First-principles data

- W(110) on TaB(101) (CrB structure): r2SCAN+rVV10 interfacial work of separation 4.75 J/m2, metal–substrate work of adhesion Wa (not exceeding 2σ_metal) 4.75 J/m2, wetting angle θ 78 °, interfacial distance 1.84 Å
- YScN2 (P3m1): optB88-vdW (remark: doubtful: it includes the strain energy of another functional's geometry) heat of formation -2.05 eV/atom
- cubic Li2Te(111) on top of orthorhombic PbBr2(001): r2SCAN+rVV10 interfacial work of separation 0.439 J/m2, minimum distance across the interface d_min 2.48 Å, interface dipole barrier -0.269 eV
- cobalt(II) orthosilicate (Imma, #74): r2SCAN+U separation of the two highest valence bands in the VBM spin channel 0.01 eV
- C12H12O7 (P-1): r2SCAN+rVV10 shifted to the HSE06 gap static refractive index n(0) 1.74, high-frequency dielectric constant ε∞ 3.02, optical constant n at 589 nm 1.78, Δn(λ → ∞) 0.391, Δn(589 nm) 0.453, Abbe no. 20
- NdSb3Te6 (R-3m, #166): HSE06+D3 (remark: 4f moments left out) magnetic moment per atom 0.00 Bohr magnetons per atom
- Sr2RhIr (Cm, #8): r2SCAN+rVV10 free-carrier plasma frequency 3.09 eV, vF,rms 3.93 ×10⁵ m/s, figure of merit ρ0λ 21.8 ×10⁻¹⁶ Ω m², lowest free-carrier plasma energy 1.23 eV, highest plasma frequency ωp in any direction 3.86 eV, resistivity × MFP along the best axis 14.5 ×10⁻¹⁶ Ω m²
- 57In2O3–29.9Ga2O3–13.1ZnO glass (mol%): r2SCAN+rVV10 (remark: a learned potential made the glass) ion-clamped dielectric constant 4.19, εs 14.9